Computed values

- A-site-ordered perovskite Mn₄Cu₃YO₁₂ (No. 204): r²SCAN+U compression modulus 220 GPa
- FeMnB (No. 63): DFT (r2SCAN) compression modulus 200 GPa
- AuBaAs (No. 187): r²SCAN+rVV10 compression modulus 61 GPa
- Cu₃Li (No. 221), using the AuCu₃ cell parameters: SevenNet-l3i5 (machine-learned potential) compression modulus 54 GPa
- Fe2Pd6Ga (Fmmm): DFT (r2SCAN) compression modulus 171 GPa
- SrCa₂O₃ (No. 164): rigid-ion Morse (force field) compression modulus 103 GPa
- Ni₂Zr₃Ge₄ (No. 12): DFT (r2SCAN) compression modulus 144 GPa
- lead pyrophosphate (No. 2): DFT (r2SCAN) compression modulus 51 GPa
- Cu₆WTi₂ (No. 191): PET-MAD-S 1.6 (machine-learned potential) compression modulus 151 GPa
- Ni₂Rh₅Re (No. 139): PET-OMat-S (machine-learned potential) compression modulus 239 GPa
- tin diselenide (No. 205): DFT (r2SCAN) compression modulus 64 GPa
- Pd₂₁Mn₁₁ (No. 123): DFT (r2SCAN) compression modulus 152 GPa
- Ta₉O₂₅P (No. 82): DFT (r2SCAN) compression modulus 198 GPa
- Ca₄SbSe₃ (No. 71): r²SCAN+rVV10 compression modulus 46 GPa
- ZrCrBa₂O₆ (No. 139): r²SCAN+U compression modulus 170 GPa
- CaCdGa3 (I-4m2): PET-MAD-S 1.6 (machine-learned potential) compression modulus 55 GPa
- TiNi2Al5 (P2/m): DFT-PBEsol compression modulus 125 GPa
- WSi₁₂P₆ (No. 148): DFT (r2SCAN) compression modulus 74 GPa
- Zn₃AuBa (No. 107): DFT (r2SCAN) compression modulus 56 GPa
- NaLi2Sc6Nb3N12 (Fmm2): DFT-PBEsol compression modulus 165 GPa
- GaCdGd (No. 189): DFT (r2SCAN) compression modulus 72 GPa
- SnSeS (No. 186): r²SCAN+rVV10 compression modulus 34 GPa
- ErCu3FeTi3O12 (R-3): r²SCAN+U compression modulus 227 GPa
- BiSbNb₂O₈ (No. 8): HISS compression modulus 85 GPa